Calculated properties

Crystal, Space group, System, experiment, Functional, Remark, Result
SbAsP2, Cm, -, -, r2SCAN+rVV10, -, per-axis rms displacement of Sb atoms from equilibrium at 298 K 0.116 Å; per-axis rms displacement of As atoms from equilibrium at 298 K 0.118 Å; per-axis rms displacement of P atoms from equilibrium at 298 K 0.120 Å
AgCdInSe3, Cm, "(010) surface, ending in AgCdInSe3 over AgCdInSe3, from the bulk band edges", -, hybrid DFT (HSE06), -, surface electron affinity 5.00 eV
InNi4La2Si3, No. 115, -, -, DFT (r2SCAN), -, imaginary dielectric function ε_2 (interband only) at 3 eV 11; imaginary dielectric function ε_2 (interband only) at 5 eV 9.0
famatinite Cu3SbS4, -, "+2% uniaxial strain along [100], other dimensions held", "unstrained Cu3SbS4 (famatinite, I-42m): band gap 0.74 eV (298 K)", hybrid DFT (HSE06), doubtful, calculated smallest direct gap 0.786 eV
WRuPd, Cmcm, -, -, DFT (r2SCAN), -, second-order elastic constant C11 348 GPa; second-order elastic constant C12 230 GPa; second-order elastic constant C13 242 GPa; second-order elastic constant C22 442 GPa; second-order elastic constant C23 166 GPa; second-order elastic constant C33 455 GPa
Cu3Ni4Fe, No. 139, -, -, DFT (r2SCAN), -, imaginary dielectric function ε_2 (interband only) at 3 eV 11; imaginary dielectric function ε_2 (interband only) at 5 eV 5.8
AlPtLaO6, No. 149, at 300 K, -, DFT (r2SCAN), -, a-axis κ_ph within one 100 nm crystallite 3.2 W m-1 K-1; lattice contribution to the thermal conductivity along b within one grain of size 100 nm 3.2 W m-1 K-1; κ_L along c in a single 100 nm grain 2.9 W m-1 K-1
ScGeTe3, No. 11, -, -, r2SCAN+rVV10, "metallic, and in good metals electrons carry most of the heat", bulk-to-shear modulus ratio 4.75; longitudinal elastic wave velocity (v_l) 2.95 km s⁻¹; v_t 1.20 km s⁻¹; mean sound speed 1.36 km s⁻¹; Debye temperature 131 K; minimum lattice thermal conductivity 0.31 W m-1 K-1
InMn3Tl4F12, No. 229, -, -, r2SCAN+U, -, mean atoms-in-molecules (AIM) charge on Tl 0.85 e; mean atoms-in-molecules (AIM) charge on Mn 1.65 e; mean atoms-in-molecules (AIM) charge on In 1.70 e; mean atoms-in-molecules (AIM) charge on F -0.84 e
AgPt9Mg2, No. 123, "Au-for-Mg substitution, 1 in 8", -, hybrid DFT (HSE06), -, energy of substitution 2.91 eV
HgBa2S5, No. 62, -, -, r2SCAN and r2SCAN+rVV10, -, low-frequency dielectric constant 8.9
Mo3NiS4, No. 2, -, -, DFT (r2SCAN), -, mean atoms-in-molecules (AIM) charge on Ni 0.60 e; mean atoms-in-molecules (AIM) charge on Mo 0.99 e; mean atoms-in-molecules (AIM) charge on S -0.89 e